[DD-PBE0] MgTiO3 (No. 63): calculated band gap = 3.62 eV [lab value: MgTiO3 (geikielite, R-3): band gap 3.7 eV]
[HSE06] La3Al4Ge2 (No. 12): calculated band gap = 0.00 eV
[HSE06] CdHg3S3Se (R3m): calculated band gap = 0.33 eV
[rev-vdW-DF2] Sb3Te4 (No. 166), under an applied pressure of 3 GPa: calculated band gap = 0.00 eV